First-principles data

Cs3KAg2Sb2 (space group Pm) | PBEsol (remark: without LO-TO splitting) | highest-frequency Γ mode without LO–TO splitting 194 1/cm
FeHf<sub>2</sub>Zn<sub>3</sub> (space group R-3m) | PBEsol | aggregate shear-wave velocity V<sub>S</sub> 2.579 km s⁻¹ | θ<sub>D</sub> from elastic constants 345.8 K
Tl3NbS4 (space group P-1) | r²SCAN+rVV10 | niobium electric field gradient (V<sub>zz</sub>) -2.61 ×10²¹ V/m² | EFG asymmetry parameter η at the Nb site 0.07 | size of the Nb NMR quadrupolar coupling C<sub>Q</sub> 20.2 MHz | max. NQR freq. (Nb) 3.36 MHz
W2VS4Te2 (space group P3m1) | rev-vdW-DF2 | calculated density 7.218 g/cm³ | mean NN distance 2.511 angstrom | lattice constant a 3.250 angstrom | c-axis lattice parameter 20.18 angstrom | mean V-site bond distance (CN = 6) 2.666 angstrom
ordered CuGaSe<sub>0.5</sub>S<sub>1.5</sub> (space group C2), substitutional F impurity at the Se site (F<sub>Se</sub>) | HSE06 | (1+/1-) transition level above the valence band 1.38 eV | (1+/1-) transition level below the conduction band 0.56 eV
La<sub>10</sub>O<sub>3</sub>Si<sub>8</sub> (11-20) surface (space group P6/mmm), Si termination above 2 Si | r2SCAN | work function Φ 3.93 eV
ClF<sub>2</sub>Rb (space group R-3m), cell parameters taken from KClF<sub>2</sub> | PBEsol | static dielectric constant 5.1
triclinic MoO<sub>4</sub>Zn, electron carriers | HSE06 + spin-orbit coupling | (PF/τ)_max (300 K) 5.5 ×10¹⁰ W/(m K² s) | (PF/τ)_max (600 K) 6.9 ×10¹⁰ W/(m K² s) | (PF/τ)_max (900 K) 6.8 ×10¹⁰ W/(m K² s)
AsInSe<sub>3</sub> (space group P3m1) | r²SCAN+rVV10 | calculated density 5.80 g/cm³ | energy relative to the most stable decomposition products 29 meV per atom | cohesive energy per atom 3.14 eV atom⁻¹
F<sub>8</sub>K<sub>3</sub>NiTl<sub>3</sub> (space group R-3m) | r²SCAN+U | paramagnetic Curie temperature θ<sub>p</sub> -0.35 K
Ca<sub>2</sub>CuN<sub>2</sub>Pd (space group Pmmm) | PET-OMat-S (machine-learned potential) | lowest optical phonon frequency at Γ (imaginary shown as negative) 74.34 1/cm
Cl<sub>18</sub>GdTa<sub>6</sub> (space group R-3) | r²SCAN+rVV10 | size of the Ta NMR quadrupolar coupling C<sub>Q</sub> 1250 MHz | max. NQR freq. (Ta) 268 MHz
Cl<sub>4</sub>Rb<sub>2</sub>V (space group I4/mmm) | r²SCAN+U+rVV10 | critical temperature for antiferromagnetic order 57 K | T<sub>ord</sub> (mean field) 140 K | paramagnetic Curie temperature θ<sub>p</sub> -146 K | spin wave (SW) bandwidth W<sub>SW</sub> 24 meV | fastest spin-wave speed 13 km s⁻¹
Sr3LaRhO6 (space group R-3c), (01-12) surface, ending in half a plane of SrLa over O | r2SCAN (remark: The ionisation energy lies outside the usual range, so it may be wrong) | depth of empty surface states below the conduction band minimum 1.54 eV | half the trace of the surface stress tensor (tensile positive) 1.2 N/m
P4/mmm TiAl(101) on Fm-3m Tl2PtCl6(110) | r²SCAN+rVV10 with HSE06 band edges (remark: this method failed a lab check: a barrier's change between two metals on one substrate) | electron Schottky barrier 0.256 eV | hole Schottky barrier 2.30 eV
β1-AlCu<sub>3</sub> (space group Fm-3m) | r2SCAN | pressure coefficient of the highest-frequency mode 3.6 cm-1/GPa | mode Grüneisen parameter γ(ω<sub>max</sub>) 1.82 | minimum mode Grüneisen parameter for frequencies at or above 50 cm-1 1.82 | incompressibility 151 GPa
ErNi2Si2 (space group I4/mmm) | r2SCAN | imaginary dielectric function ε<sub>2</sub> (interband only) at 3 eV 9.9 | imaginary dielectric function ε<sub>2</sub> (interband only) at 5 eV 7.8
AsC<sub>2</sub>V<sub>4</sub>Zn (space group P-6m2) | r2SCAN | arsenic electric field gradient (V<sub>zz</sub>) -10.3 ×10²¹ V/m² | EFG asymmetry parameter η at the As site 0.00 | size of the As NMR quadrupolar coupling C<sub>Q</sub> 77.3 MHz | max. NQR freq. (As) 38.7 MHz
OZn, substitutional Cl impurity at the O site neighboring a Zn vacancy defect (Cl<sub>O</sub>–v<sub>Zn</sub>) | PBE0 | E<sub>bind</sub> ((Cl<sub>O</sub>–v<sub>Zn</sub>) (q = +1) formed from Cl<sub>O</sub> (q = +1) + v<sub>Zn</sub> (q = 0), energy released on pairing) 1.30 eV | E<sub>bind</sub> ((Cl<sub>O</sub>–v<sub>Zn</sub>) (q = 0) formed from Cl<sub>O</sub> (q = +1) + v<sub>Zn</sub> (q = -1), energy released on pairing) 1.63 eV | E<sub>bind</sub> ((Cl<sub>O</sub>–v<sub>Zn</sub>) (q = -1) formed from Cl<sub>O</sub> (q = +1) + v<sub>Zn</sub> (q = -2), energy released on pairing) 1.95 eV
BaGaPtSn<sub>2</sub> (space group I4mm) | r2SCAN | rigidity modulus 34.7 GPa | E 88.9 GPa | ν 0.28 | calculated density 8.42 g/cm³ | bulk modulus (K) 67.6 GPa | universal anisotropy index (5G_V/G<sub>R</sub> + K<sub>V</sub>/K<sub>R</sub> − 6) 0.08
Co<sub>2</sub>Sc<sub>6</sub>Sn (space group Immm) | r2SCAN | Drude plasma frequency 1.40 eV | root mean square (RMS) electron velocity on the Fermi surface 1.69 ×10⁵ m/s | ρ<sub>0λ</sub> product 47.1 ×10⁻¹⁶ Ω m² | lowest plasma frequency ω<sub>p</sub> 1.11 eV | maximum plasma frequency 1.55 eV | product of bulk resistivity and mean free path (ρ<sub>0λ</sub>) along the optimal axis 38.0 ×10⁻¹⁶ Ω m²
SrTiO3 (space group R-3c), holes | HSE06 + spin-orbit coupling | S at carrier concentration 1e+18 cm⁻³ and T = 600 K 813 μV K⁻¹ | S at carrier concentration 1e+19 cm⁻³ and T = 600 K 615 μV K⁻¹ | S at carrier concentration 1e+20 cm⁻³ and T = 600 K 417 μV K⁻¹ | S at carrier concentration 1e+21 cm⁻³ and T = 600 K 221 μV K⁻¹
HfTiS4 (space group C2/m) | r²SCAN+rVV10 | effective electron mass in the b direction 0.37 mₑ | m<sub>e</sub>* at 10° from the ab-plane normal 1.0 mₑ | effective mass of electrons at an angle of 10° to the crystallographic a axis 2.4 mₑ
Br<sub>7</sub>Sb<sub>3</sub>Se (space group P3m1) | HSE06 | computed direct gap E<sub>g</sub>^dir 2.56 eV | computed band gap with SOC 2.19 eV | computed min. direct gap (incl. SOC) 2.42 eV
Ti6Ga2C (space group Fm-3m) | HSE06 | D(E) averaged from about 0.2 eV below to about 0.2 eV above E<sub>F</sub> 0.641 states/eV per atom | spin polarization near E<sub>F</sub> -11.60 % | largest local spin magnetic moment μ<sub>spin</sub> 0.291 Bohr magnetons
Ba<sub>2</sub>S<sub>6</sub>UV (space group Fm-3m) | HSE06 | computed direct gap E<sub>g</sub>^dir 0.95 eV
Nb2Ru5Ir (space group Amm2) | optB86b-vdW (remark: doubtful: it includes the strain energy of another functional's geometry) | formation energy per atom -0.23 eV atom⁻¹
Hf<sub>2</sub>N<sub>4</sub>Zr (space group Cmcm) | HSE06 | computed band gap 0.73 eV
CCo<sub>2</sub>PSc (space group Cmcm) | r2SCAN | average QTAIM atomic volume of Sc 9.7 Å³ | average QTAIM atomic volume of Co 10.5 Å³ | average QTAIM atomic volume of C 11.9 Å³ | average QTAIM atomic volume of P 15.1 Å³
Y<sub>2.333</sub>Gd<sub>0.667</sub>GaO<sub>6</sub> (space group Cmc2<sub>1</sub>), disordered solid solution | r2SCAN | mean absolute spin magnetic moment within Gd atomic spheres 6.84 Bohr magnetons
PdS<sub>6</sub>Ta<sub>2</sub> (space group C2/m), substitutional Mo impurity at the Ta site (Mo<sub>Ta</sub>), Δμ at the growth limit of lowest defect ΔH<sub>f</sub> | r²SCAN+rVV10 with HSE06 band edges | formation energy at the VBM for charge state +1 0.88 eV | formation energy at the VBM for charge state 0 0.98 eV | formation energy at the VBM for charge state -1 1.49 eV
Hf3Ru2Co (space group P4/mmm) | PET-OMat-S (machine-learned potential) | G<sub>VRH</sub> 80.22 GPa | isotropic Young's modulus in the Voigt–Reuss–Hill (VRH) scheme 209.0 GPa | elastic stiffness c11 326.6 GPa | elastic stiffness c12 107.1 GPa | elastic stiffness c13 112.3 GPa | elastic stiffness c33 275.0 GPa